According to r²SCAN+rVV10, luneburgite Mg3[BPO4(OH)3]2·6H2O has a hole density-of-states effective mass of 12 m₀, a 300 K effective density of valence-band states NV of 9.8e+20 cm^-3 and a ΔE(VB1–VB2) of 0.01 eV.
According to r²SCAN+rVV10, monoclinic RbCl5 [No. 8] has a hole density-of-states effective mass of 2.9 m₀, a 300 K effective density of valence-band states NV of 1.2e+20 cm^-3 and a ΔE(VB1–VB2) of 0.31 eV.
According to r²SCAN+rVV10, monoclinic PdF2 [No. 14] has a hole density-of-states effective mass of 5.6 m₀, a 300 K effective density of valence-band states NV of 3.3e+20 cm^-3 and a ΔE(VB1–VB2) of 0.00 eV.
At the r²SCAN+rVV10 level, UB2O6 [C2/c] shows a hole density-of-states effective mass of 6.3 m₀, a 300 K effective density of valence-band states NV of 3.9e+20 cm^-3 and a ΔE(VB1–VB2) of 0.00 eV.
At the r²SCAN+rVV10 level, monoclinic ordered SnTe0.5Se1.5 [No. 6] shows a hole density-of-states effective mass of 1.4 m₀, a 300 K effective density of valence-band states NV of 4e+19 cm^-3 and a ΔE(VB1–VB2) of 0.37 eV.